Calculated properties

1. Na2YAgI5Br (space group P1): HSE06 (remark: doubtful) electron effective mass m* 1.23 m_e
2. Cu4SiP8 (space group I41/a): r2SCAN electron effective mass m* 0.44 m_e
3. K2Rb2SSe (space group P4mm): MS2 electron effective mass m* 0.33 m_e
4. K3Sc2SbTe6 (space group C2/m): r2SCAN+rVV10 electron effective mass m* 2.70 m_e
5. CsPrSiO4 (space group P21/m): r2SCAN electron effective mass m* 0.63 m_e
6. TlBr2I (space group C2/m): LDA electron effective mass m* 0.40 m_e
7. SrSc(PO4)2 (space group C2/m): r2SCAN electron effective mass m* 1.60 m_e
8. potassium barium neptunium oxide (K2Ba2NpO6) (space group C2/m): r2SCAN electron effective mass m* 11.00 m_e
9. sodium chromium hafnium sulfide (Na2Cr2HfS6) (space group C2/m): r2SCAN electron effective mass m* 3.10 m_e
10. Cs5H4F (space group R-3m): r2SCAN+D3(BJ) (remark: doubtful) electron effective mass m* 0.60 m_e
11. barium ruthenium fluoride (BaRuF6) (space group R-3m): r2SCAN electron effective mass m* 36.00 m_e
12. rubidium dysprosium vanadium oxide (Rb3DyV2O8) (space group P-3m1): r2SCAN electron effective mass m* 1.60 m_e
13. CH4N2Se (space group P-421m), (001) plane strained biaxially by +3%, remaining dimensions unchanged: HSE06+D3 (remark: doubtful) electron effective mass m* 1.86 m_e
14. BaAsS2 (space group P21/c): r2SCAN+rVV10 electron effective mass m* 0.78 m_e
15. CF4 (space group C2/c): r2SCAN+rVV10 electron effective mass m* 0.66 m_e
16. Na4GeO4 (space group P-1): r2SCAN electron effective mass m* 0.43 m_e
17. intermetallic LaAg4In (space group F-43m): r2SCAN (remark: doubtful: the gap is so narrow that the bands may be inverted) electron effective mass m* 0.95 m_e
18. AgCu2TeO6 (space group C2/c): r2SCAN electron effective mass m* 4.20 m_e
19. manganese zirconium niobium oxide (MnZrNbO6) (space group P42nm): r2SCAN+U electron effective mass m* 29.00 m_e
20. CuAu-ordered CuInTe2: r2SCAN+rVV10 electron effective mass m* 0.12 m_e; vs measured: CuInTe2 (I-42d): electron mass 0.155 m_e (density-of-states, donor degeneracy factor 1/2 assumed, carrier concentration vs temperature)
21. calcium zirconium titanium nitride (Ca2ZrTiN4) (space group P2/m): r2SCAN electron effective mass m* 0.35 m_e
22. C10H4N4S4 (space group P21/c): r2SCAN+rVV10 electron effective mass m* 5.00 m_e
23. lithium scandium plutonium sulfide (Li2ScPuS4) (space group P2/m): r2SCAN electron effective mass m* 7.50 m_e
24. potassium bismuth magnesium iodide (KBiMgI6) (space group P312): r2SCAN+rVV10 electron effective mass m* 0.99 m_e
25. thallium neptunium bromide (Tl2NpBr6) (space group P-31m): r2SCAN+rVV10 electron effective mass m* 26.00 m_e
26. Al2B4PAs5 (space group Cm): PBEsol electron effective mass m* 0.31 m_e
27. vanadium oxide (V9O22) (space group P21): r2SCAN+U electron effective mass m* 29.00 m_e
28. PF3 (space group Ama2), at 2 GPa: rev-vdW-DF2 (remark: doubtful) electron effective mass m* 2.45 m_e
29. Li3Tl3PdO8 (space group R-3m): r2SCAN electron effective mass m* 0.46 m_e
30. Cd2Ru(CN)6 (space group P-31m): r2SCAN electron effective mass m* 0.85 m_e
31. Kr (space group Fm-3m), at 3 GPa: PBEsol+D3 electron effective mass m* 0.37 m_e; vs measured: Kr (solid, Fm-3m) at ambient pressure: electron mass 0.5 m_e (from Wannier series of methyl iodide impurity, impurity absorption spectra)
32. PbB2O4 (space group Cccm): r2SCAN (remark: doubtful) electron effective mass m* 1.00 m_e